Simulation summary

r²SCAN predicts that Ca3Pt2Si4 [C2/m] has an energy above the convex hull of 85 meV per atom, an E_coh of 4.87 eV atom⁻¹, a DOS at the Fermi level of 0.38 per eV per atom, an unenhanced Sommerfeld coefficient γ of 8.10 mJ/(mol K²), a ρ of 5.68 g/cm^3 and a formation energy with SOC of -0.832 eV atom⁻¹.
r²SCAN predicts that SrLaGa [Pnma] has an energy above the convex hull of 8 meV per atom, an E_coh of 3.31 eV atom⁻¹, a DOS at the Fermi level of 0.08 per eV per atom, an unenhanced Sommerfeld coefficient γ of 0.57 mJ/(mol K²) and a ρ of 4.97 g/cm^3.
r²SCAN predicts that CaAu10Sn [Pmmm] has an energy above the convex hull of 76 meV per atom, an E_coh of 3.47 eV atom⁻¹, a DOS at the Fermi level of 0.38 per eV per atom, an unenhanced Sommerfeld coefficient γ of 10.6 mJ/(mol K²), a ρ of 14.26 g/cm^3 and a formation energy with SOC of -0.176 eV atom⁻¹.
When Fe (Im-3m) is measured, the Sommerfeld coefficient is 4.98 mJ/(mol K²) (low temperature, low-temperature heat capacity). PBEsol+DMFT gives iron (Fe) [Fm-3m] a linear specific heat coefficient γ of 7.308 mJ/(mol K²).
r2SCAN+rVV10 predicts that CsMnS3 [P-1] has a vibrational contribution to the entropy at 50 K of 32.5 J/(mol K), a vibrational contribution to the entropy at 100 K of 73.5 J/(mol K), a vibrational contribution to the entropy at 200 K of 136.5 J/(mol K), a vibrational contribution to the entropy at 298 K of 180.5 J/(mol K), a vibrational contribution to the entropy at 600 K of 263.5 J/(mol K) and a vibrational contribution to the entropy at 1000 K of 326.5 J/(mol K).
r²SCAN predicts that Ce2NiO2Se2 [P-4m2] has an energy above the convex hull of 0.0 meV per atom, an E_coh of 5.84 eV atom⁻¹, a DOS at the Fermi level of 0.76 per eV per atom, an unenhanced Sommerfeld coefficient γ of 12.46 mJ/(mol K²) and a ρ of 7.06 g/cm^3.
r²SCAN gives CaMg2Au4Zn [R-3m] an energy above the convex hull of 71 meV per atom, an E_coh of 3.14 eV atom⁻¹, a DOS at the Fermi level of 0.29 per eV per atom, an unenhanced Sommerfeld coefficient γ of 5.36 mJ/(mol K²), a ρ of 10.16 g/cm^3 and a formation energy with SOC of -0.558 eV atom⁻¹.
r²SCAN predicts that Y3Mg3PtCuAu [P-6] has an energy above the convex hull of 0.0 meV per atom, an E_coh of 4.05 eV atom⁻¹, a DOS at the Fermi level of 0.76 per eV per atom, an unenhanced Sommerfeld coefficient γ of 16.11 mJ/(mol K²), a ρ of 6.75 g/cm^3 and a formation energy with SOC of -0.670 eV atom⁻¹.
ab initio molecular dynamics (r2SCAN, at a learned potential's melting point) predicts that RbIn4 [I4/mmm] has a latent heat of fusion (AIMD) of 70.0 kJ/mol, a (V_liquid − V_solid)/V_solid at Tm of 11.6 %, a mean atomic volume of the crystal at the computed melting point from first-principles molecular dynamics of 33.01 Å3/atom, a density ρ in the molten state at the predicted melting temperature (ab initio MD) of 4.91 g/cm^3, a mean self-diffusion coefficient D of the liquid at the calculated melting temperature from ab initio molecular dynamics of 1.9 10⁻⁵ cm²/s and an electronic DOS at EF of the melt from ab initio molecular dynamics at the calculated melting temperature of 0.47 per eV and atom.
r²SCAN predicts that CoRh2Ga3 [P4/mmm] has an energy above the convex hull of 2 meV per atom, an E_coh of 4.57 eV atom⁻¹, a DOS at the Fermi level of 0.28 per eV per atom, an unenhanced Sommerfeld coefficient γ of 3.96 mJ/(mol K²) and a ρ of 10.11 g/cm^3.
PBEsol+DMFT gives C11b FeAl2 a linear specific heat coefficient γ of 0.447 mJ/(mol K²).
r²SCAN predicts that BaMg6Sn4 [P-6m2] has an energy above the convex hull of 103 meV per atom, an E_coh of 2.61 eV atom⁻¹, a DOS at the Fermi level of 0.23 per eV per atom, an unenhanced Sommerfeld coefficient γ of 5.8 mJ/(mol K²), a ρ of 4.36 g/cm^3 and a formation energy with SOC of -0.306 eV atom⁻¹.
r2SCAN+rVV10 gives Bi3TeS2 [P-3m1] a heat capacity at 50 K and constant volume of 76.8 J/(mol K), a heat capacity at 100 K and constant volume of 118.2 J/(mol K), a heat capacity at 200 K and constant volume of 139.8 J/(mol K), a heat capacity at 298 K and constant volume of 145.2 J/(mol K), a heat capacity at 600 K and constant volume of 148.8 J/(mol K) and a heat capacity at 1000 K and constant volume of 149.4 J/(mol K).
r²SCAN gives a-Cu5Pd81Si14 (remark: a learned potential made the glass) a vibrational entropy at 300 K of 4.43 k_B per atom and a zero-point energy per atom of 29.1 meV per atom.
PBEsol predicts that TaZrWMo [F-43m] has a lowest ω_opt(Γ) (< 0 if imaginary) of 154.9 cm^-1, an αV/3 (300 K) of 6.623 ppm/K, a thermodynamic Grüneisen parameter γth at 300 K of 1.759, an isobaric heat capacity at 300 K of 99.28 J/(mol K) and a S_298.15 of 142.72 J/(mol K).
r²SCAN predicts that Sc2Ag8Zn [C2/m] has an energy above the convex hull of 73 meV per atom, an E_coh of 3.07 eV atom⁻¹, a DOS at the Fermi level of 0.39 per eV per atom, an unenhanced Sommerfeld coefficient γ of 10.0 mJ/(mol K²) and a ρ of 8.63 g/cm^3.